First-principles data

α-CdSO4 by the Bethe-Salpeter equation for an X-ray absorption spectrum (on r2SCAN's bands) → X-ray absorption cross section at the first maximum of the sulfur K edge from the Bethe–Salpeter equation 1.01 Mb